Computed values

monoclinic Co2PdSe12Ta4 (space group C2/m, No. 12) by r²SCAN+rVV10 => unit-cell volume 812.8 Å³, number of atoms in the cell 38